First-principles data

Within DFT-r2SCAN, BaS (space group P63/mmc) is found to have a volume of the unit cell (Z = 2) of 130.3 Å³ and a volume per atom of 32.59 Å³.

Within DFT-PBEsol, Hf2WCu (space group P4/mmm, no. 123) is found to have a unit cell volume of 68.82 Å³ and a number of atoms in the cell of 4.

Within SCAN, K2LiBi (space group Cmcm, no. 63) is found to have a cell volume of 595.3 Å³, a number of atoms in the cell of 16 and a volume per atom of 37.21 Å³.

Within optB86b-vdW, NiAg2Cu3 (space group P2/m, no. 10) is found to have a cell volume of 79.98 Å³ and a number of atoms in the cell of 6.

ZrGe5N8 (space group R-3m, no. 166) was studied in PET-OMat-S+D3(BJ) (machine-learned potential), where its volume of the unit cell (hexagonal axes, Z = 3) equals 450.3 Å³.

SmTeF (space group P4/nmm, no. 129) was studied in SevenNet-l3i5 (machine-learned potential), where its cell volume V (6 atoms) equals 132.7 Å³.

Within DFT-PBEsol, MgMoRh2 (space group P4/mmm) is found to have a unit cell volume of 58.13 Å³, a number of formula units Z of 1 and a volume per atom of 14.53 Å³.

Within DFT-r2SCAN, CsHo2Te3 (space group R3m, no. 160) is found to have a unit cell volume (hexagonal axes, 18 atoms) of 635.0 Å³ and a volume per atom of 35.28 Å³.

Fr2Rb2CdSb2 (space group R-3m) was studied in r2SCAN+rVV10, where its unit cell volume (hexagonal axes) equals 1110 Å³, its number of formula units Z equals 3 and its volume per atom equals 52.88 Å³.

Within SevenNet-0 (machine-learned potential), HfSi3O8 (space group C2, no. 5) is found to have a unit-cell volume (Z = 2) of 454.5 Å³ and a volume per atom of 18.94 Å³.

Nb4CN (space group I-4m2) was studied in DFT-PBEsol, where its cell volume V equals 164.8 Å³ and its number of formula units Z equals 2.

Within DFT-PBEsol, RuIrCo (space group P3m1) is found to have a conventional cell volume (Z = 1) of 38.29 Å³.